Calculated properties

Within LDA, Hg4SeTe3 (P3m1) is found to have a cell volume V (8 atoms) of 257.8 Å³.